r²SCAN-L predicts that Al₂Ta [P4/mmm] has a cell volume (3 atoms) of 63.17 Å³.

DFT-PBEsol gives Co₂Ni₄Pd [I4mm] a unit cell volume of 155.1 Å³ and a number of formula units Z of 2.

MACE-MPA-0+D3(BJ) (machine-learned potential) predicts that O₆PbSrTi₂ [Fm3̄m] has a unit cell volume (Z = 4) of 487.4 Å³ and a volume per atom of 12.18 Å³.

PBE+D3(BJ) predicts that AlB₃N₄ [Pmm2] has a unit cell volume of 78.75 Å³ and a number of atoms in the cell of 8.